Within r²SCAN with HSE06 band edges, a Va_P center in CuAu-ordered Ga2AsP (remark: further charges may be stable) is found to have an emission linewidth at 300 K for electron capture by the +1 charge state of 0.36 eV. BiNiTe (space group P3m1) was studied in r²SCAN+rVV10, where its absolute value of the nuclear quadrupole coupling constant of nickel equals 2.71 MHz, its highest ν_NQR(Ni) equals 1.36 MHz, its electric field gradient V_zz at Te equals 9.47 ×10²¹ V/m² and its tellurium electric field gradient (EFG) asymmetry parameter equals 0.00. A neutral Ir vacancy in HfZrMnIr (space group F-43m) (Ir-rich) was studied in DFT-r2SCAN, where its unrelaxed formation energy E_f equals 3.70 eV. Within HSE06 + spin-orbit coupling, electron carriers in hexagonal LiBaSb (space group P6_3/mmc, hexagonal) is found to have a thermoelectric power (TEP) at 600 K with doping of 1e+18 per cubic centimetre of -598 μV/K, a thermoelectric power (TEP) at 600 K with doping of 1e+19 per cubic centimetre of -400 μV/K, a thermoelectric power (TEP) at 600 K with doping of 1e+20 per cubic centimetre of -213 μV/K and a thermoelectric power (TEP) at 600 K with doping of 1e+21 per cubic centimetre of -80 μV/K. the GaAs/Al0.375Ga0.625As0.5P0.5 interface on a (001) GaAs substrate was studied in HSE06 + spin-orbit coupling, where its conduction band offset E_c(Al0.375Ga0.625As0.5P0.5) − E_c(GaAs) equals 0.179 eV, its valence band offset E_v(GaAs) − E_v(Al0.375Ga0.625As0.5P0.5) equals 0.374 eV, its calculated band gap of GaAs equals 1.304 eV and its calculated band gap of Al0.375Ga0.625As0.5P0.5 equals 1.857 eV. Within DFT-r2SCAN, the (100) surface of Y2Mn2B2C (space group C2/m) (ending in half a plane of Y over C and, on the other side, ending in half a plane of Y over B) is found to have an average surface energy of 2.03 J/m² and an average tensile surface stress (τ_11 + τ_22)/2 of 0.5 N/m. Within r²SCAN+rVV10, AuAlTe (space group C2/m) (remark: metallic, and in good metals electrons carry most of the heat) is found to have a Pugh's ductility index (B/G) of 1.69, a longitudinal sound velocity of 2.69 km s⁻¹, a transverse sound velocity of 1.55 km s⁻¹, an average acoustic velocity of 1.72 km s⁻¹, a characteristic Debye temperature Θ of 177 K and a theoretical minimum κ_L of 0.38 W/m-K. orthorhombic Ti3V2Ga3 (space group Immm, orthorhombic) was studied in DFT-r2SCAN, where its nearest-neighbour V–Ga distance equals 2.61 Å, its nearest-neighbour Ti–V distance equals 2.65 Å and its nearest-neighbour Ti–Ga distance equals 2.68 Å. Within DFT-r2SCAN, monoclinic KCuPdF6 (space group P2, monoclinic) is found to have a calculated minimum direct band gap of 0.16 eV. The B_Si–Sb_Si complex in c-silicon was studied in DFT-r2SCAN, where its E_bind (energy released on pairing) for (B_Si-Sb_Si)⁰ formed from B_Si¹⁻ + Sb_Si¹⁺ equals 0.56 eV. Within DFT-r2SCAN, AlVO4 (space group P2/c) is found to have a m_h at 8° to the (100) plane normal of 0.64 m_0, a hole eff. mass (8° from c) of 1.0 m_0 and a m_h* along b of 26 m_0. Within DFT-PBEsol, Al3BAs3Sb (space group P3m1) is found to have a Hill shear modulus of 32.97 GPa, an E_VRH of 85.52 GPa, a c11 of 104.2 GPa, a c12 of 50.02 GPa, a c13 of 40.42 GPa and a c33 of 171.3 GPa.